Calculated properties

Within DFT-r2SCAN, AlB2-type niobium diboride [#191] (biaxial ε∥ = +2%, (112̄0) plane) is found to have a mean density of states in a window of roughly ±0.2 eV centred on EF of 0.353 states/eV per atom, a mean Fermi velocity ⟨vF⟩ of 8.128 10⁵ m/s, a direction-averaged ωp of 8.518 eV, a directionally averaged resistivity–mean free path product of 6.048 10⁻¹⁶ Ω m², a strain-induced change in total energy of 14.06 meV atom⁻¹ and an average in-plane stress (σxx + σyy)/2 (tensile > 0) of 11.77 GPa.
tetragonal lanthanum platinum borocarbide [#139] was studied in DFT-PBEsol, where its mean density of states in a window of roughly ±0.2 eV centred on EF equals 0.353 states/eV per atom, its direction-averaged ωp equals 4.897 eV, its bare in-plane plasma frequency ωp,ab equals 4.716 eV, its Drude plasma frequency for light polarized along c equals 5.239 eV, its directionally averaged resistivity–mean free path product equals 12.44 10⁻¹⁶ Ω m² and its ab-plane ρ × λ equals 13.52 10⁻¹⁶ Ω m².
Within DFT (LDA), Sn2GeSi [R3m] is found to have a mean density of states in a window of roughly ±0.2 eV centred on EF of 0.183 states/eV per atom and a mean Fermi velocity ⟨vF⟩ of 4.964 10⁵ m/s.
Ti3WAl2C2 [P3m1] was studied in DFT-r2SCAN, where its mean density of states in a window of roughly ±0.2 eV centred on EF equals 0.349 states/eV per atom, its G_Hill equals 130.3 GPa, its Young's modulus (Voigt–Reuss–Hill average) equals 310.2 GPa, its second-order elastic constant C11 equals 340.9 GPa, its second-order elastic constant C12 equals 77.58 GPa and its second-order elastic constant C13 equals 88.02 GPa.
tetragonal SrAg₂Ge₂ [#139] was studied in rev-vdW-DF2, where its mean density of states in a window of roughly ±0.2 eV centred on EF equals 0.313 states/eV per atom.
tetragonal calcium disilicide was studied in vdW-DF-C09, where its mean density of states in a window of roughly ±0.2 eV centred on EF equals 0.264 states/eV per atom and its energy per atom referenced to the R3̄m structure equals 3.77 meV atom⁻¹.
Within DFT (LDA), tetragonal PdTi [#123] (in the PdCd lattice) is found to have a mean density of states in a window of roughly ±0.2 eV centred on EF of 1.540 states/eV per atom and a mean Fermi velocity ⟨vF⟩ of 3.237 10⁵ m/s.
Ag [Fm-3m] (-1.5% biaxial strain in the (001) plane) was studied in SCC-DFTB (tight binding), where its mean density of states in a window of roughly ±0.2 eV centred on EF equals 0.337 states/eV per atom and its mean Fermi velocity ⟨vF⟩ equals 11.66 10⁵ m/s.